compound  symmetry  theory  vanadium orbital moment m_orb for S ∥ c [μB]  μ_orb of V (spins ∥ [1 −1 0]) [μB]
MnSnVF6  P-31c  r2SCAN with spin–orbit coupling  -0.028  -0.027